Simulation summary

monoclinic LuWN3 (#15) / optB88-vdW / calculated Eg: 2.08 eV
CsLi2Cd2F7 (Imm2) / DFT-HSE06 / calculated Eg: 5.62 eV
rhombohedral BiAsSe3 (#160), P = 1 GPa / LDA (VWN) / calculated Eg: 0.33 eV
P-phase NaNbO3 (Pbcm) / DFT-HSE06 / calculated Eg: 3.87 eV [experimental value: band gap 3.3 eV (perovskite)]